{"formula": "tetragonal PdCo2Si2", "sg": "P4/mbm", "xc": "r2SCAN", "unit cell volume [Å³]": 115.2, "number of formula units Z": 2}
{"formula": "AsTaO4", "sg": "Cmc21", "xc": "PBEsol", "unit cell volume [Å³]": 312.2, "number of formula units Z": 4}
{"formula": "monoclinic AlIn7N6Sb2", "sg": "Pm", "xc": "BLYP", "unit cell volume [Å³]": 354.7, "number of atoms in the cell": 16}
{"formula": "orthorhombic PdSr2O4", "sg": "Cmmm", "xc": "r2SCAN", "unit cell volume [Å³]": 233.8, "number of formula units Z": 2}
{"formula": "tetragonal Cd4S3Se", "sg": "I4/mmm", "xc": "PBEsol", "unit cell volume (16 atoms) [Å³]": 325.1}
{"formula": "rhombohedral Cd7Se3Te4", "sg": "R3m", "xc": "r2SCAN", "unit cell volume (hexagonal axes, 42 atoms) [Å³]": 1366, "volume per atom [Å³]": 32.53}
{"formula": "Mg3HgTe4", "sg": "P-43m", "xc": "PBEsol", "unit cell volume [Å³]": 269.4, "number of formula units Z": 1}
{"formula": "tetragonal Sn5S2SeTe2", "sg": "I4mm", "xc": "MACE-MPA-0 (machine-learned potential)", "unit cell volume [Å³]": 588.3, "number of atoms in the cell": 20}
{"formula": "Sc3Ni2Al4", "sg": "P-6", "xc": "r2SCAN", "unit cell volume (Z = 1) [Å³]": 149.0}
{"formula": "tetragonal Ag4MgCaSe8", "sg": "I-4", "xc": "HSE06", "unit cell volume [Å³]": 662.4, "number of formula units Z": 2}
{"formula": "orthorhombic Al5N2Sb3", "sg": "Imm2", "xc": "r2SCAN", "unit cell volume [Å³]": 393.0, "number of formula units Z": 2, "volume per atom [Å³]": 19.65}
{"formula": "tetragonal CuNiMg2", "sg": "P4/mmm", "xc": "PET-OMat-S (machine-learned potential)", "unit cell volume (4 atoms) [Å³]": 58.94}
{"formula": "CrRhF6", "sg": "P-31c", "xc": "PBEsol", "unit cell volume [Å³]": 179.5, "number of formula units Z": 2}
{"formula": "orthorhombic AuPt2CsTe4", "sg": "Cmmm", "xc": "PBE", "unit cell volume [Å³]": 654.9, "number of formula units Z": 2, "volume per atom [Å³]": 40.93}
{"formula": "hexagonal Ru3Ta", "sg": "P-6m2", "xc": "r2SCAN", "unit cell volume (4 atoms) [Å³]": 58.76}
{"formula": "orthorhombic VKHCl2", "sg": "Cmcm", "xc": "r²SCAN+rVV10", "unit cell volume [Å³]": 406.8, "number of formula units Z": 4}